First-principles data

DFT (LDA) predicts that NiPt₅ (Amm2, orthorhombic) (remark: another spin order may be lower) has a magnetic moment per formula unit of 1.39 μB.
DFT (r2SCAN) gives Sr6ScAl(BO3)6 (R-3) a magnetic moment per formula unit of 0.00 μB.
PBE+D2 predicts that NiGa2S4 (P-3m1) (remark: not the ground state) has a net magnetic moment of 2.00 μB/formula unit.
DFT (PBE) gives YPt2B2C (I4/mmm) a net moment m per formula unit of 0.00 μB.